CrUSe3 [Pnma] by r2SCAN meta-GGA => site-resolved magnetic moment (Cr) 3.26 Bohr magnetons, site-resolved magnetic moment (U) 2.40 Bohr magnetons
Eu2TeF2 [I4/mmm] by r2SCAN meta-GGA => site-resolved magnetic moment (Eu) 6.75 Bohr magnetons, site-resolved magnetic moment (Te) -0.06 Bohr magnetons